{"compound": "L12 Rh₃Zr", "method": "PBE+D3", "cell volume (Z = 1) [Å³]": 59.96}
{"compound": "B₄La", "space_group": "P4/mbm, #127", "method": "DFT (PBE)", "cell volume (20 atoms) [Å³]": 223.6}
{"compound": "As₂CaGe₂", "space_group": "R3̄m, #166", "method": "HSE06+D3", "cell volume (hexagonal axes) [Å³]": 317.7, "number of formula units Z": 3}
{"compound": "Cl₄Th", "space_group": "I4₁/amd, #141", "method": "r2SCAN meta-GGA", "cell volume (20 atoms) [Å³]": 554.4}